Calculated properties

r2SCAN+rVV10 run on La6Si2AsTe3 [C2/m] (remark: metallic, and in good metals electrons carry most of the heat) finished: bulk over shear modulus = 1.72, longitudinal sound speed = 4.32 km/s, transverse sound speed = 2.47 km/s, mean sound speed = 2.75 km/s, Debye temperature = 257 K, minimum lattice thermal conductivity = 0.51 W/(m K)